DFT results

r²SCAN+rVV10 gives InSiSe₃ [#12] a conventional cell volume (Z = 4) of 502.2 Å³ and a volume per atom of 25.11 Å³.

r²SCAN predicts that In₂SSe₂ [#109] has a conventional cell volume of 680.0 Å³, a number of atoms in the cell of 20 and a volume per atom of 34.00 Å³.